Simulation summary

formula	space group	method	remark	total spin moment per formula unit [μB]
orthorhombic Ba3Ce2O7	Cmc2_1	r²SCAN	-	0.00
hexagonal Rb3MnCo2F9	P6_3/mmc	PBE+U	another spin order may be lower	10.99
cubic Co3CdN	Pm-3m	vdW-DF-cx	-	3.05
Gd2Ni2GeSi	P-6m2	r²SCAN	another spin order may be lower	14.54
tetragonal TaFe6Ga	P4/mmm	LAK	another spin order may be lower	12.85
trigonal CdMnTeO6	P312	r²SCAN+U	the magnetic order is undecided	3.00
tetragonal MnFeCo	I4mm	GGA-PBE	doubtful: the cells may be in different spin or electronic states, so their differences needn't come from the stated change	1.55
tetragonal Ca2Cr2BO7	P-42_1m	r²SCAN	another spin order may be lower	4.99
CeLuO3	Pnma	r²SCAN+U	the magnetic order is undecided	1.0
cubic CdMnCr4Se8	F-43m	r²SCAN	-	17.00
TiFeCl6	R3	PBE0	another spin order may be lower	4.0
monoclinic SrCr(AsO4)2	C2/m	r²SCAN+U	-	0.00
Zr2Fe2Ge2C	C2/m	r²SCAN	-	0.00
CuAl3O6	Cm	r²SCAN	-	0.00
GaAlP2	Pmc21	r²SCAN	-	0.00
orthorhombic Ba2ZnSe3	Pnma	r²SCAN+rVV10	-	0.00
orthorhombic LiTlSiO4	Pnma	r²SCAN	-	0.00
hexagonal Zr2Ge	P6_222	r²SCAN	-	0.00
Ca2GaSbO6	R-3	r²SCAN+rVV10	-	0.00
rhombohedral Ba3Mo2O9	R-3c	r²SCAN	-	0.00
SrCaNi2P2	Aea2	r²SCAN	-	0.00
β-gallium oxyhydroxide	-	r²SCAN	-	0.00
tetragonal LaCo2As2	I4/mmm	GGA-PBEsol	-	1.66
rhombohedral Ti4RhC3	R-3m	r²SCAN	-	0.00